{"compound": "TlOBr", "space_group": "Pmmn", "method": "r²SCAN+rVV10", "1L electron affinity [eV]": 6.01, "layer height h from lowest to highest nucleus [Å]": 6.12, "center-to-center distance between adjacent layers in the bulk [Å]": 8.72, "shortest interatomic distance between layers [Å]": 3.84}